First-principles data

With r²SCAN+SOC, we obtain for Hf$_{2}$InC (hafnium indium carbide) (R3m) an atomic volume of 17.6 Å³/atom. Calculations on 2H-niobium disulphide (+3% axial strain in the [11$\bar{2}$0] direction) with r²SCAN+D3(BJ) yield a lowest zone-center optical phonon frequency (negative if imaginary) of 33.79 cm⁻¹. With r²SCAN, we obtain for SrSiTeO$_{6}$ (P$\bar{3}$1c) a silicon 3p occupation number per atom of 0.8, an occupied Si 3p band center relative to the valence band maximum of -4.22 eV, a tellurium 5s occupation number per atom of 0.7, an occupied Te 5s band center relative to the valence band maximum of -9.10 eV, a tellurium 5p occupation number per atom of 1.3 and an occupied Te 5p band center relative to the valence band maximum of -4.87 eV. With HSE06, we obtain for a Mn$_\text{Si}$ center in a-SiO$_{2}$ (remark: this method missed its lab check; a learned potential made the glass; HSE06 spreads holes too much in silica) a 1σ site-to-site variation in the vertical trap level above E$_{V}$, charge state change +1 to 0 of 0.23 eV, a 1σ site-to-site variation in the vertical trap level above E$_{V}$, charge state change 0 to -1 of 0.17 eV, a 1σ site-to-site variation in the vertical trap level above E$_{V}$, charge state change -1 to 0 of 0.24 eV and a 1σ site-to-site variation in the vertical trap level above E$_{V}$, charge state change -2 to -1 of 0.33 eV.